Calculated properties

With r2SCAN+rVV10, we obtain for the (11-1) surface plane of K6OS6Si2 (space group #14) (outermost layer half a plane of K, subsurface K, half a plane of K and S, from the bulk band edges) a valence band maximum below the vacuum level of 3.8 eV.
Experiment gives AlN (P63mc) a surface ionisation energy of 9.5 eV (air-exposed epitaxial film, unchanged after sputter and anneal, synchrotron ARUPS). Calculations on the (110) surface plane of AlN (aluminum nitride) (space group #136) (5.6 Å slab) with HLE17 yield a valence band maximum below the vacuum level of 7.1 eV.
Calculations on the (010) surface plane of KAsO3 (potassium metaarsenate) (space group #19) (outermost layer O, subsurface O, from the bulk band edges) with hybrid DFT (HSE06) yield a valence band maximum below the vacuum level of 9.1 eV.
Calculations on the (10-10) surface plane of InLaO6Te (space group #149) (outermost layer In, subsurface 2 O, from the bulk band edges) with hybrid DFT (HSE06) yield a valence band maximum below the vacuum level of 7.3 eV.
Calculations on the (110) surface of spinel ZnIn2O4 (space group Fd-3m) (ending in half a plane of InO2 over ZnInO2, from the bulk band edges) with hybrid DFT (HSE06) yield a valence band maximum below the vacuum level of 7.8 eV.
Calculations on the (110) surface plane of Cu2O4Y (space group #88) (outermost layer O, subsurface Y, from the bulk band edges) with hybrid DFT (HSE06) yield a valence band maximum below the vacuum level of 6.2 eV.
With DFT (r2SCAN), we obtain for the (110) surface of CsIF (space group I4/mmm) (6.2 Å film) a valence band maximum below the vacuum level of 5.5 eV.
Calculations on the (010) surface plane of wolframite-type scandium niobate (space group #13) (outermost layer 2 O, subsurface Sc, from the bulk band edges) with hybrid DFT (HSE06) yield a valence band maximum below the vacuum level of 8.1 eV.
Calculations on a neutral vacant S site (Va_S) in a sheet of STeW (36 atoms per supercell) with DFT (r2SCAN) yield a valence band maximum below the vacuum level of 5.1 eV.
With DFT (r2SCAN), we obtain for the (11-20) surface plane of CsIO3 (cesium iodate) (space group #160) a valence band maximum below the vacuum level of 6.4 eV.
Calculations on the (100) surface of CaB2C2 (space group I4/mcm) (5.3 Å film) with DFT (r2SCAN) yield a valence band maximum below the vacuum level of 4.8 eV.
With hybrid DFT (HSE06), we obtain for the (011) surface plane of F5Mn (space group #4) (outermost layer F, subsurface F and F, from the bulk band edges) (remark: The electron affinity lies outside the usual range, so it may be wrong) a valence band maximum below the vacuum level of 11.5 eV.
With DFT (r2SCAN), we obtain for the (101) surface plane of CaLi2MgN4SiSr (space group #11) a valence band maximum below the vacuum level of 2.3 eV.
With r2SCAN+rVV10, we obtain for the (110) surface of Dy2NCl3 (space group Pbcn) (remark: 4f levels left out) a valence band maximum below the vacuum level of 6.6 eV.
Calculations on the (100) surface of In3SbS6 (space group P21/m) (ending in In over 2 S, from the bulk band edges) with hybrid DFT (HSE06) yield a valence band maximum below the vacuum level of 7.3 eV.
With DFT-PBEsol, we obtain for the (010) surface plane of Cs2PbS4Zn2 (space group #12) (4.0 Å slab) a valence band maximum below the vacuum level of 4.5 eV.